Calculated properties

the calcium ruthenium rhodium arsenide CaRuRhAs2 in I-4m2 was studied in r2SCAN meta-GGA, where its (ρλ)_max (worst transport axis) equals 18.3 ×10⁻¹⁶ Ω m².

Ba2ScP2 in Ibam was studied in r²SCAN+rVV10, where its (ρλ)_max (worst transport axis) equals 39.7 ×10⁻¹⁶ Ω m².

intermetallic ZrIrGa in P-62m was studied in r2SCAN meta-GGA, where its (ρλ)_max (worst transport axis) equals 28.6 ×10⁻¹⁶ Ω m².

Ca2Co2Ga3 in C2/m was studied in r2SCAN meta-GGA, where its (ρλ)_max (worst transport axis) equals 48.4 ×10⁻¹⁶ Ω m².

Within r2SCAN meta-GGA, Ca2InSi2 in P4/mbm is found to have a (ρλ)_max (worst transport axis) of 25.6 ×10⁻¹⁶ Ω m².

Within r2SCAN meta-GGA, the strontium silver silicide Sr2AgSi in P21/m is found to have a (ρλ)_max (worst transport axis) of 62.6 ×10⁻¹⁶ Ω m².

Within r2SCAN meta-GGA, TaFeRhPt in Pmmm is found to have a (ρλ)_max (worst transport axis) of 20.0 ×10⁻¹⁶ Ω m² and a charge-current spin polarization Pj of -56 %.

Within r2SCAN meta-GGA, intermetallic Ca6ZnIn3 in P21/m is found to have a (ρλ)_max (worst transport axis) of 103 ×10⁻¹⁶ Ω m².

La5Mg4Cu in P4/mmm was studied in r2SCAN meta-GGA, where its (ρλ)_max (worst transport axis) equals 24.9 ×10⁻¹⁶ Ω m² and its charge-current spin polarization Pj equals -6 %.

intermetallic Rh5PtGa6 in Immm was studied in r2SCAN meta-GGA, where its (ρλ)_max (worst transport axis) equals 19.5 ×10⁻¹⁶ Ω m².

ThSi2-type BaGe2 in I41/amd was studied in r2SCAN meta-GGA, where its (ρλ)_max (worst transport axis) equals 44.5 ×10⁻¹⁶ Ω m².

La2Mg3Ag2 in C2/m was studied in r2SCAN meta-GGA, where its (ρλ)_max (worst transport axis) equals 23.3 ×10⁻¹⁶ Ω m².